First-principles data

[PBE] LiAgO (lithium silver oxide) [P-42m, #111]: lowest ω_opt(Γ) (< 0 if imaginary) = 45.87 1/cm
[PBEsol] alpha-CuGaO₂, +2.4% uniaxial strain along [0001]: lowest ω_opt(Γ) (< 0 if imaginary) = 126.8 1/cm, average lattice thermal conductivity at 300 K = 25.95 W/(m K), mean phonon thermal conductivity κ_ph at 300 K, excluding phonon-isotope scattering = 26.46 W/(m K)
[PET-OMat-S (machine-learned potential)] Ta₃HfC₄ (tantalum hafnium carbide) [P4/mmm, #123]: lowest ω_opt(Γ) (< 0 if imaginary) = 109.5 1/cm
[PBEsol] Al3 N1 P2 [P3m1, #156], +0.8% biaxial strain in the (11-20) plane: lowest ω_opt(Γ) (< 0 if imaginary) = 88.74 1/cm
[PBE] zinc-blende ZnS [F-43m], +2.4% biaxial strain in the (001) plane, other dimensions held: lowest ω_opt(Γ) (< 0 if imaginary) = 241.4 1/cm
[PBEsol] body-centered tetragonal ZnO, at 4.5 GPa: lowest ω_opt(Γ) (< 0 if imaginary) = 19.81 1/cm
[PBEsol] P-Ti₃AlC: lowest ω_opt(Γ) (< 0 if imaginary) = 226.3 1/cm
[PBEsol] NaSbN2 [R-3m]: lowest ω_opt(Γ) (< 0 if imaginary) = 137.5 1/cm, average lattice thermal conductivity at 300 K = 19.38 W/(m K), phonon thermal conductivity κ_ph in the plane normal to c at 300 K = 26.58 W/(m K), c-axis phonon thermal conductivity κ_ph at T = 300 K = 4.974 W/(m K), mean phonon thermal conductivity κ_ph at 300 K, excluding phonon-isotope scattering = 19.53 W/(m K)
[LDA] rutile SnO2 [P42/mnm]: lowest ω_opt(Γ) (< 0 if imaginary) = 30.65 1/cm
[SevenNet-0+D3(BJ) (machine-learned potential)] C1 Cd1 S3 [R-3c, #167]: lowest ω_opt(Γ) (< 0 if imaginary) = -55.49 1/cm
[PBEsol] NaNbS₂ (sodium niobium sulfide) [P6₃/mmc, #194]: lowest ω_opt(Γ) (< 0 if imaginary) = 52.81 1/cm, average lattice thermal conductivity at 300 K = 13.87 W/(m K), phonon thermal conductivity κ_ph in the plane normal to c at 300 K = 18.60 W/(m K), c-axis phonon thermal conductivity κ_ph at T = 300 K = 4.405 W/(m K), mean phonon thermal conductivity κ_ph at 300 K, excluding phonon-isotope scattering = 13.93 W/(m K)
[PET-OMAD-S (machine-learned potential)] Hg3S2Se [P3m1]: lowest ω_opt(Γ) (< 0 if imaginary) = 18.97 1/cm